DFT results

According to r²SCAN, AcPd3 (Pm-3m) has a volume of 19.7 Å³ per atom.